DFT results

1. Bi₃SbS₆ (R3̄m), temperature: 900, bands: hse06, doping: 19: r²SCAN's bands fitted to HSE06's (without spin-orbit coupling) band gap of the bands used, in HSE06, negative for an overlap 0.99 eV